Simulation summary

Q: What does r2SCAN+rVV10 and r2SCAN give for sphalerite-type CdTe?
A: The largest longitudinal e is 0.10 C/m², the largest longitudinal d is 2.6 pC/N, the largest shear d is 4.5 pC/N, the size of hydrostatic d is 0.0 pC/N, the largest longitudinal g is 27.9 mV m/N and the largest thickness coupling k2 is 0.2 %.

Q: What does r2SCAN meta-GGA give for CuHg2AlS4 (I-4)?
A: The largest longitudinal e is 0.58 C/m², the largest longitudinal d is 8.8 pC/N, the largest shear d is 16.5 pC/N, the size of hydrostatic d is 0.0 pC/N, the largest longitudinal g is 57.9 mV m/N and the largest thickness coupling k2 is 2.0 %.

Task: estimate the r2SCAN meta-GGA result for Cd5OS4 (I-4m2).
Answer: largest longitudinal e 0.50 C/m², largest longitudinal d 10.4 pC/N, largest shear d 19.0 pC/N, size of hydrostatic d 0.0 pC/N, largest longitudinal g 110 mV m/N and largest thickness coupling k2 2.7 %

Q: What does r2SCAN+rVV10 and r2SCAN give for barium magnesium tin sulfide (Ba2MgSnS5) (Cmc21)?
A: The largest longitudinal e is 0.43 C/m², the largest longitudinal d is 9.8 pC/N, the largest shear d is 21.3 pC/N, the size of hydrostatic d is 4.0 pC/N, the largest longitudinal g is 82.0 mV m/N and the largest thickness coupling k2 is 1.8 %.

Q: What does r2SCAN+rVV10 and r2SCAN give for SrTeSe2 (Pmn21)?
A: The largest longitudinal e is 1.18 C/m², the largest longitudinal d is 19.5 pC/N, the largest shear d is 40.1 pC/N, the size of hydrostatic d is 21.5 pC/N, the largest longitudinal g is 88.0 mV m/N and the largest thickness coupling k2 is 9.6 %.

Task: estimate the r2SCAN+U and HSE06 result for melilite-type MnBa2Ge2O7.
Answer: largest longitudinal e 0.04 C/m², largest longitudinal d 0.7 pC/N, largest shear d 2.8 pC/N, size of hydrostatic d 0.0 pC/N, largest longitudinal g 8.3 mV m/N and largest thickness coupling k2 0.0 %

Task: estimate the r2SCAN+U and PBEsol+U result for MgCo2F6 (R3).
Answer: largest longitudinal e 0.09 C/m², largest longitudinal d 1.1 pC/N, largest shear d 2.9 pC/N, size of hydrostatic d 0.1 pC/N, largest longitudinal g 24.9 mV m/N and largest thickness coupling k2 0.2 %

Task: estimate the r2SCAN meta-GGA result for PtGeS (Pca21).
Answer: largest longitudinal e 0.27 C/m², largest longitudinal d 1.6 pC/N, largest shear d 2.9 pC/N, size of hydrostatic d 0.1 pC/N, largest longitudinal g 8.2 mV m/N and largest thickness coupling k2 0.1 %

Task: estimate the r2SCAN meta-GGA result for BaGeO3 (P212121).
Answer: largest longitudinal e 0.08 C/m², largest longitudinal d 1.1 pC/N, largest shear d 4.1 pC/N, size of hydrostatic d 0.0 pC/N, largest longitudinal g 10.9 mV m/N and largest thickness coupling k2 0.1 %

Task: estimate the r2SCAN+rVV10 and r2SCAN result for SnAg2SrSeS3 (P1).
Answer: largest longitudinal e 0.29 C/m², largest longitudinal d 9.1 pC/N, largest shear d 18.6 pC/N, size of hydrostatic d 3.2 pC/N, largest longitudinal g 64.4 mV m/N and largest thickness coupling k2 0.8 %

Task: estimate the r2SCAN meta-GGA result for CuY3GeSe7 (P63).
Answer: largest longitudinal e 1.52 C/m², largest longitudinal d 64.1 pC/N, largest shear d 68.0 pC/N, size of hydrostatic d 20.3 pC/N, largest longitudinal g 246 mV m/N and largest thickness coupling k2 22.1 %

Q: What does r2SCAN+rVV10 and r2SCAN give for K6CdTe4 (P63mc)?
A: The largest longitudinal e is 0.46 C/m², the largest longitudinal g is 698 mV m/N, the largest thickness coupling k2 is 18.8 %, the largest shear thickness coupling k2 is 23.7 %, the largest clamped film e31f is 0.58 C/m² and the largest harvesting figure is 3.9 GPa.